Calculated properties

| crystal | space group | system | theory | result | measured |
|---|---|---|---|---|---|
| ZrF2 | I4/mmm | - | r2SCAN | density 5.636 g/cm³; mean distance to the nearest neighbour 2.323 Å; lattice constant a 3.968 Å; lattice constant c 4.837 Å; mean distance from the F site to its 6 nearest neighbours 2.355 Å | - |
| LiFeAlH6 | P6322 | - | r2SCAN | density 2.33 g/cm³; energy above competing phases 14 meV/atom; cohesive energy 2.87 eV/atom | - |
| TaNbW2B4 (tantalum niobium tungsten boride) | Pmm2, no. 25 | - | r2SCAN | density 13.17 g/cm³; energy above competing phases 0 meV/atom; cohesive energy 7.52 eV/atom; states at Fermi level 0.35 per eV per atom | - |
| Co6H (cobalt hydride) | P-3m1, no. 164 | - | r2SCAN | density 8.72 g/cm³; cohesive energy 4.35 eV/atom; states at Fermi level 0.55 per eV per atom | - |
| CoCl3 (cobalt chloride) | R-3, no. 148 | - | r2SCAN+U | density 3.20 g/cm³; energy above competing phases 94 meV/atom | - |
| Co(HF2)3 | C2/m | - | r2SCAN+U | density 3.12 g/cm³; energy above competing phases 55 meV/atom | - |
| MnRuP (manganese ruthenium phosphide) | P-62m, no. 189 | - | r2SCAN | density 7.75 g/cm³; energy above competing phases -148 meV/atom; cohesive energy 4.97 eV/atom; states at Fermi level 0.27 per eV per atom | - |
| GdPd2Sn | Fm-3m | - | r2SCAN | density 10.35 g/cm³; energy above competing phases 36 meV/atom; cohesive energy 4.70 eV/atom; states at Fermi level 0.51 per eV per atom | - |
| intermetallic PtAu | P4/mmm, no. 123 | - | PBEsol | density 20.42 g/cm³; mean distance to the nearest neighbour 2.809 Å; mean distance from Pt to its 12 nearest neighbours 2.825 Å; mean distance from Au to its 12 nearest neighbours 2.825 Å | - |
| YAlSi (yttrium aluminum silicide) | Cmcm, no. 63 | - | PBE | density 4.05 g/cm³; energy above competing phases -4 meV/atom; cohesive energy 4.70 eV/atom; states at Fermi level 0.31 per eV per atom | - |
| Ba3Bi2O6 (barium bismuth oxide) | R-3, no. 148 | - | PBE | density 6.46 g/cm³; energy above competing phases 24 meV/atom; cohesive energy 4.67 eV/atom | - |
| cubic KTaO3 | - | -2% biaxial strain in the (001) plane | r2SCAN | density 7.209 g/cm³; mean distance to the nearest neighbour 2.131 Å; shortest distance from O to its first shell of neighbours 1.958 Å; longest distance from O to its first shell of neighbours 2.013 Å; strain normal to the (001) plane 0.761 % | unstrained KTaO3 (cubic perovskite, Pm-3m): density = 7.022 g/cm³ (calculated from crystal structure) |